First-principles data

formula; symmetry; measured; method; bulk modulus B [GPa]
Li3FeN2; Ibam, orthorhombic; -; LDA; 114
RhPt2Sn4; R-3m, rhombohedral; -; r2SCAN; 126
Sr2Ni9B; P6/mmm, hexagonal; -; r2SCAN; 130
Hf2Ni2AlAs; I-42d, tetragonal; -; r2SCAN; 146
YZn3Si; I4mm; -; r2SCAN; 94
MnSiO3; C2/c, monoclinic; bulk modulus = 88 GPa (clinopyroxene HP-C2/c, high-pressure phase); r2SCAN+U; 93
K5AuO2I2; Pbam, orthorhombic; -; r2SCAN+rVV10; 27
B1 BaSe; -; bulk modulus = 41.5 GPa; rVV10; 39
BaCaGeBi; Pmmm, orthorhombic; -; PBEsol; 37
BaMg11; I41/amd, tetragonal; -; r2SCAN; 34
KSbTe2; R3m, rhombohedral; -; PBEsol; 29
Mn2Ni3Ag; P4/mmm, tetragonal; -; PBEsol; 170
Ti3CrGa2C2; P3m1, trigonal; -; r2SCAN; 145
Ti3Ru2Sn3; P-62m, hexagonal; -; r2SCAN; 142
Sr2AuO2Br; R-3m, rhombohedral; -; BLYP; 43
Pt2NiAl; I4/mmm, tetragonal; -; r2SCAN; 221
Mg3Ni2Fe3GaO11; R3m, rhombohedral; -; r2SCAN+U; 102
Hf4TiMo; Amm2, orthorhombic; -; PET-OMat-S (machine-learned potential); 107
RhTi7(CO3)16; P-1, triclinic; -; r2SCAN; 41
KCo2Se2; I4/mmm, tetragonal; -; r2SCAN; 42
Sc4ZrAu; P4/mmm, tetragonal; -; PET-OMat-S (machine-learned potential); 67
C17H14CuN3S; P-1; -; r2SCAN+rVV10; 15
AuSn3Se2; P-3m1, trigonal; -; r2SCAN+rVV10; 65
Mg2BO3F; R-3c; -; HSE06; 81